Computed values

HSE06 gives Zn3NiZr (P2_1/m) a DOS near E_F (about ±0.2 eV) of 0.439 states/eV per atom.